Simulation summary

| Formula | Space group | Method | Mean spin polarisation of the phonon-limited current [%] | Maximum spin polarization of the phonon-limited current over all directions [%] | abs(mean current spin polarization), e–ph scattering only [%] | ρph(300 K) along the most conductive axis [μΩ-cm] |
|---|---|---|---|---|---|---|
| Fe2CoAl | Immm, orthorhombic | DFT (PBEsol) | 57 | 83 | 57 | 9.82 |